Simulation summary

r2SCAN run on Cs2LiAlF6 (space group P-3m1) finished: volumetric mass density = 4.16 g/cm³, signed distance to the hull of all other phases (positive above) = -16 meV per atom, E_coh per atom = 4.64 eV atom⁻¹